DFT results

Ba2Al3GaO8 (space group P3)
functional: MACE-MPA-0+D3(BJ) (machine-learned potential)
cell volume: 216.3 Å³
number of formula units Z: 1

Ba1 N1 Rh1 Ru1 (space group Pmmm)
functional: r2SCAN
cell volume V (4 atoms): 81.16 Å³
volume per atom: 20.29 Å³

Cr2SiO4 (space group Fddd)
functional: RPBE
volume of the conventional unit cell: 668.1 Å³
number of formula units Z: 8
volume per atom: 11.93 Å³

ScTi2Ni9 (space group P4/mmm)
functional: r2SCAN
unit cell volume: 140.3 Å³
number of formula units Z: 1

stannite-type CuZn2GaS4
functional: r2SCAN
conventional cell volume (16 atoms): 305.4 Å³

H3 Sc2 (space group Pm-3m)
functional: r2SCAN
cell volume (Z = 1): 53.65 Å³

spinel NiCr2O4 (space group Fd-3m)
functional: AM05
unit cell volume (56 atoms): 549.4 Å³

Cd1 In2 P4 Sn1 (space group I-4)
functional: r2SCAN+rVV10
unit cell volume (16 atoms): 405.4 Å³

KSCN (space group Ima2)
functional: r2SCAN
unit cell volume: 351.2 Å³
number of formula units Z: 4

Bi1 In1 Sr1 (space group P63/mmc)
functional: PBE
cell volume V: 204.8 Å³
number of atoms in the cell: 6

O2 Sr1 (space group I4/mmm)
functional: PBEsol
unit cell volume (6 atoms): 82.33 Å³
volume per atom: 13.72 Å³

Ba1 F6 K1 V1 (space group P3m1)
functional: r2SCAN+U
conventional cell volume: 128.7 Å³
number of formula units Z: 1

Ge1 Ti1 (space group R-3m)
functional: PBEsol
cell volume V (hexagonal axes): 94.80 Å³
number of atoms in the cell: 6

Ag4NiTe4 (space group Immm)
functional: r2SCAN+rVV10
unit cell volume: 396.7 Å³
number of atoms in the cell: 18

Cu2ZnGeS2Se2 (space group P1)
functional: HSE06
conventional cell volume: 163.4 Å³
number of formula units Z: 1

wurtzite CoO (space group P63mc)
functional: r2SCAN+U
cell volume V (Z = 2): 47.76 Å³

B2 Cu1 Hf2 (space group Cmmm)
functional: PET-OMAD-S (machine-learned potential)
volume of the conventional unit cell (10 atoms): 124.5 Å³

Ce1 Cl4 Cs2 F2 (space group C2/m)
functional: r2SCAN+rVV10
cell volume V: 519.5 Å³
number of formula units Z: 2
volume per atom: 28.86 Å³

Ge1 Pb1 Si4 Sn6 (space group C222)
functional: r2SCAN+rVV10
unit-cell volume (24 atoms): 693.4 Å³
volume per atom: 28.89 Å³

Ag2 Zn7 (space group Cmcm)
functional: r2SCAN
volume of the unit cell (36 atoms): 529.6 Å³

Ta3Te5 (space group P63/mmc)
functional: r2SCAN+rVV10
unit cell volume: 411.4 Å³
number of atoms in the cell: 16

Fe1 La1 O6 Sr2 (space group Fm-3m)
functional: MACE-MPA-0 (machine-learned potential)
remark: not the ground state
volume of the conventional unit cell: 581.5 Å³
number of atoms in the cell: 40

C1 Ge2 Sn2 (space group Cm)
functional: r2SCAN
cell volume V: 437.1 Å³
number of atoms in the cell: 20

Ge2SeCTe5 (space group P3m1)
functional: rVV10
volume of the conventional unit cell (9 atoms): 242.9 Å³
volume per atom: 26.99 Å³